DFT results

monoclinic SiBCNH3Cl5 (P21/m) by DFT (r2SCAN) → net magnetic moment per f.u. 0.00 Bohr magnetons
rock-salt YAs (Fm-3m) by DFT (r2SCAN) → net magnetic moment per f.u. 0.00 Bohr magnetons
orthorhombic Al2NiCa (Cmcm) by DFT (r2SCAN) → net magnetic moment per f.u. 0.00 Bohr magnetons
TiWRuCo3 (R3m) by DFT (PBEsol) (remark: doubtful) → net magnetic moment per f.u. 0.25 Bohr magnetons
TiBr2F (P42/mmc) by r2SCAN+rVV10 (remark: the magnetic order is undecided) → net magnetic moment per f.u. 1.0 Bohr magnetons
orthorhombic SnGaZnSb3 (C222) by r2SCAN+rVV10 → net magnetic moment per f.u. 0.00 Bohr magnetons
Fe3CoPtNi (P3m1) by DFT (PBE) (remark: another spin order may be lower) → net magnetic moment per f.u. 10.29 Bohr magnetons
W2O3Cl4 (C2/m) by r2SCAN+D4 → net magnetic moment per f.u. 0.00 Bohr magnetons
orthorhombic In2CrS4 (Imma) by BEEF-vdW (remark: other calculations of this phase find no net moment) → net magnetic moment per f.u. 3.28 Bohr magnetons
orthorhombic MnLi3Rb2O4 (Ibam) by DFT (r2SCAN) (remark: another spin order may be lower) → net magnetic moment per f.u. 4.0 Bohr magnetons
hexagonal HgNi6Mn (P-6m2) by r2SCAN-L (remark: another spin order may be lower) → net magnetic moment per f.u. 6.83 Bohr magnetons
Ca2VO3 (C2/m) by hybrid DFT (HSE06) → net magnetic moment per f.u. 0.00 Bohr magnetons
tetragonal AlAgSi2As4 (I-4) by HSE06+D3 → net magnetic moment per f.u. 0.00 Bohr magnetons
orthorhombic Sn3Au3Ti2 (Imm2) by DFT (r2SCAN) → net magnetic moment per f.u. 0.00 Bohr magnetons
monoclinic Co2FeS4 (C2/m) by hybrid DFT (HSE06) (remark: doubtful: the cell isn't fully relaxed; another spin order may be lower) → net magnetic moment per f.u. 4.00 Bohr magnetons
monoclinic W2LaAs5 (Pm) by r2SCAN+rVV10 → net magnetic moment per f.u. 0.00 Bohr magnetons
trigonal Al2Bi2Cs2O7 (P-3m1) by hybrid DFT (HSE06) → net magnetic moment per f.u. 0.00 Bohr magnetons
half-Heusler CuMnSb by DFT (r2SCAN) (remark: not the ground state) → net magnetic moment per f.u. 4.72 Bohr magnetons
tetragonal In3Al3Ni2Co4 (I4/mmm) by DFT (r2SCAN) (remark: another spin order may be lower) → net magnetic moment per f.u. 3.16 Bohr magnetons
Ti5Sn (P-62m) by DFT (r2SCAN) → net magnetic moment per f.u. 0.43 Bohr magnetons
monoclinic Bi2AgSe3Cl (P21/m) by DFT (PBE) → net magnetic moment per f.u. 0.00 Bohr magnetons
Cu3GeO5 (Pmma) by DFT (r2SCAN) → net magnetic moment per f.u. 0.00 Bohr magnetons
monoclinic IrLi2TeSe5 (P21) by DFT (r2SCAN) → net magnetic moment per f.u. 0.00 Bohr magnetons
orthorhombic Ag5Co (Cmmm) by DFT (PBEsol) (remark: not the ground state) → net magnetic moment per f.u. 1.55 Bohr magnetons
rhombohedral Ta2ZrC2 (R-3m) by r2SCAN+rVV10 → net magnetic moment per f.u. 0.00 Bohr magnetons
orthorhombic IrNi2La2 (Immm) by r2SCAN+rVV10 → net magnetic moment per f.u. 0.00 Bohr magnetons
K3Cr(O2)4 (I-42m) by r2SCAN+U (remark: the magnetic order is undecided) → net magnetic moment per f.u. 1.00 Bohr magnetons
tetragonal IrCrO4 (P-421m) by DFT (r2SCAN) → net magnetic moment per f.u. 1.48 Bohr magnetons
rhombohedral Pd3Co2 (R-3m) by DFT (r2SCAN) → net magnetic moment per f.u. 4.79 Bohr magnetons
hexagonal MoW2MgN6 (P63/mmc) by DFT (r2SCAN) → net magnetic moment per f.u. 0.00 Bohr magnetons
Mn2HgPb (P4/mmm) by DFT (PBE) (remark: not the ground state) → net magnetic moment per f.u. 7.79 Bohr magnetons
triclinic Fe2Co2As3S5 (P1) by DFT (r2SCAN) → net magnetic moment per f.u. 1.00 Bohr magnetons